Computed values

Compound & Symmetry & System & Functional & Remark & Average electron effective mass [m_e] \\
\hline
Mg3BiI3 & Pm, monoclinic & - & HSE12s & - & 0.21 \\
In4AlP3N2 & Cm, monoclinic & - & HSE & - & 0.08 \\
Rb2Li2TiSe4 & P42/mcm & - & r2SCAN+rVV10 & - & 2.30 \\
Cs2ScI5 & P4/mmm, tetragonal & uniaxial strain ε = +1.5% along [001] & r²SCAN & doubtful & 2.74 \\
K3PmSb2Te6 & C2/m & - & r2SCAN+rVV10 & - & 0.53 \\
CsSrScF6 & Imma, orthorhombic & - & r²SCAN & - & 3.30 \\
Au3Cu3P2S8 & P1, triclinic & - & PBEsol+D3 & - & 0.78 \\
Ag2AlSbTe4 & I-4 & - & r2SCAN+rVV10 & - & 0.94 \\